Within DFT (r2SCAN), a (11-20)-oriented surface of BaLaGaHfO6 (R3, rhombohedral) is found to have a surface energy σ of 1.24 J/m^2. C16H17ClO4 (P-1) was studied in r2SCAN+rVV10, where its zz component of the Cl electric-field-gradient tensor in its principal axis system equals 34.8 ×10²¹ V/m², its EFG asymmetry parameter η at the Cl site equals 0.15, its absolute value of the nuclear quadrupole coupling constant of chlorine equals 68.8 MHz and its highest-frequency Cl NQR line equals 34.6 MHz. Within hybrid DFT (HSE06), LiBe2AsH2 (P21/m) is found to have a calculated smallest direct gap of 3.91 eV and a calculated E_gap with SO coupling of 3.52 eV. TaP3 (Imm2, orthorhombic) was studied in DFT (r2SCAN), where its reflectivity for light of wavelength 450 nm equals 47 %, its reflectivity for light of wavelength 550 nm equals 41 %, its reflectivity for light of wavelength 633 nm equals 41 % and its reflectivity for light of wavelength 650 nm equals 41 %. Within DFT (r2SCAN), LiZn4P3 (R-3m) is found to have a zz component of the Li electric-field-gradient tensor in its principal axis system of 0.008 ×10²¹ V/m², an EFG asymmetry parameter η at the Li site of 0.00, an absolute value of the nuclear quadrupole coupling constant of lithium of 0.0075 MHz and a highest-frequency Li NQR line of 0.0037 MHz. Within DFT-PBEsol, LaScAs (P4/nmm) is found to have a lowest optical phonon frequency at Γ (imaginary shown as negative) of 78.93 1/cm, a phonon resistivity ρ_ph perpendicular to c at T = 300 K of 47.87 μΩ-cm, a ρ_ph(300 K) along c of 103.5 μΩ-cm, a λ_e-ph of 0.434 and an electronic mean free path at T = 300 K of 2.874 nm. NiPd2Zn (I4/mmm, tetragonal) was studied in DFT (r2SCAN), where its magnetic moment at the Ni site equals 0.91 μ_B and its magnetic moment at the Pd site equals 0.12 μ_B. Sc2Mn3Ru (P6_3/mmc, hexagonal) (double counting: fixed, bands: r2scan, kelvin: 600) was studied in r2SCAN+DMFT at 600 K with a fixed double counting, paramagnetic, where its band gap of the paramagnetic state from DMFT equals 0.0 eV and its maximum instantaneous local moment along a single axis (DMFT) equals 2.52 μ_B.